With r2SCAN+U, we obtain for CuMnO8P2 (No. 11) (at T = 300 K) a median heat-carrier speed in the most thermally conductive direction of 2.3 km/s and a τ_median of heat carriers along the axis of largest κ of 1.8 ps.

With r2SCAN+rVV10, we obtain for GaInS2Se (No. 36) (at T = 300 K) a median heat-carrier speed in the most thermally conductive direction of 1.7 km/s and a τ_median of heat carriers along the axis of largest κ of 24 ps.

With DFT (r2SCAN), we obtain for NaVO2F2 (P21) (at 300 K) a median heat-carrier speed in the most thermally conductive direction of 2.5 km/s and a τ_median of heat carriers along the axis of largest κ of 0.62 ps.

With r2SCAN+rVV10, we obtain for lithium tartrate (No. 20) (at T = 300 K) a median heat-carrier speed of 2.5 km/s.